Simulation summary

* Na6HF5 (C2/m): r2SCAN convex hull distance ΔE_hull 3 meV per atom, cohesive energy of the solid 3.60 eV/atom, ρ 2.63 g/cm³
* Ti5TaFe6 (Cmmm): r2SCAN Ta magnetic moment -0.31 μ_B
* KRhF5 (Imma): r2SCAN distance between the nearest rhodium and fluorine atoms 1.89 angstrom, distance between the nearest potassium and fluorine atoms 2.67 angstrom
* Ca2MgO3 (P-3m1), positive charge carriers (holes): HSE06+SOC maximum power factor per unit relaxation time (PF/τ) at room temperature 13 ×10¹⁰ W/(m K² s), maximum power factor per unit relaxation time (PF/τ) at 600 K 33 ×10¹⁰ W/(m K² s), maximum power factor per unit relaxation time (PF/τ) at 900 K 51 ×10¹⁰ W/(m K² s)